monoclinic PaTl2Te3 (C2/m) by r²SCAN+rVV10 => electron effective mass 6.40 m_e
PmBiO4 (C2/c) by r²SCAN => electron effective mass 0.40 m_e
monoclinic C4H8CdCl2N8 (P2_1/c) by r²SCAN+rVV10 => electron effective mass 0.97 m_e
cubic IrTh6Cl15 (Im-3m) by r²SCAN+rVV10 => electron effective mass 8.60 m_e
Ca3Zn(SeO3)4 (I41/a) by r²SCAN => electron effective mass 2.60 m_e
monoclinic Bi2DyNa3S6 (C2/m) by r²SCAN => electron effective mass 0.61 m_e
monoclinic C2H6S2 (P2_1/c) by r²SCAN+rVV10 => electron effective mass 2.30 m_e
rhombohedral HgSr2I4 (R-3m) by r²SCAN+rVV10 => electron effective mass 0.84 m_e
orthorhombic Ti2PbMgO6 (Pmm2) by GGA-PBEsol (remark: doubtful) => electron effective mass 0.92 m_e
CaAl2Si2O8 (P-3c1) by r²SCAN => electron effective mass 0.48 m_e
Cs2H2FBr3 (Fmm2) by DFT-LDA => electron effective mass 0.38 m_e
orthorhombic CsPbBr3 (Pnma), -1% biaxial strain in the (010) plane by GGA-PBEsol => electron effective mass 0.66 m_e
hexagonal AlNaAsH (P6_3mc) by DFT-LDA => electron effective mass 0.32 m_e
tetragonal LiBSnO4 (I-4) by LAK => electron effective mass 0.53 m_e
orthorhombic AlCd2PN4 (Pmn2_1) by HSE => electron effective mass 0.31 m_e
triclinic ordered Sn0.25Ge0.75S2 (P1) by GGA-PBEsol => electron effective mass 0.41 m_e
monoclinic nickel(II) aluminate (Cm) by r²SCAN+U => electron effective mass 18.00 m_e
monoclinic Ca4Sr2SeTe5 (C2/m), +2% uniaxial deformation along [010], cell otherwise fixed by HSE (remark: doubtful) => electron effective mass 0.36 m_e
RbKTl2Br2Cl2 (P2/m) by mBEEF => electron effective mass 0.54 m_e
monoclinic C4H10N12O8 (C2/c), at a pressure of 3 GPa by rVV10 => electron effective mass 7.70 m_e
cubic IrPS (P2_13) by r²SCAN => electron effective mass 0.60 m_e
trigonal PaGaNaCl6 (P-31c) by r²SCAN+rVV10 => electron effective mass 32.00 m_e
monoclinic C4H12CuN2O4 (P2_1/c), at a pressure of 0.5 GPa by r²SCAN => electron effective mass 4.72 m_e
monoclinic Sr2K2CsCl7 (C2/m) by r²SCAN+rVV10 => electron effective mass 0.48 m_e